[RPBE] Sm2Cd3Sn3(112) (Pmmm) (remark: on (112), O next to Sm, H to Sm and Sn): RPBE activation energy for H2O dissociation from the gas phase = 0.14 eV, dissociation barrier of adsorbed H2O (RPBE) = 0.70 eV, DFT-RPBE transition state energy for dissociative chemisorption of H2O = 0.144 eV, dissociative chemisorption energy of H2O with fragments on neighbouring sites at the RPBE level = -0.59 eV